Calculated properties

| compound | symmetry | functional | interband ε2 (0.5 eV) | interband ε2 (0.75 eV) | interband ε2 (1 eV) | interband ε2 (1.25 eV) | interband ε2 (1.5 eV) | interband ε2 (2 eV) |
|---|---|---|---|---|---|---|---|---|
| CrCo7 | P-6m2 | r2SCAN | 78 | 58 | 50 | 51 | 53 | 42 |